Calculated properties

MnGa2AlS6 [C2/c] by DFT (r2SCAN) -> valence-band separation Ev1 − Ev2 within the VBM spin channel 0.07 eV
Rb2OsCl4F2 [I4/mmm] by r2SCAN+rVV10 -> valence-band separation Ev1 − Ev2 within the VBM spin channel 0.49 eV
Ti15VO24 [P1] by r2SCAN+U -> valence-band separation Ev1 − Ev2 within the VBM spin channel 0.01 eV
NaMnInCl4 [P21/m] by r2SCAN+U+rVV10 -> valence-band separation Ev1 − Ev2 within the VBM spin channel 0.00 eV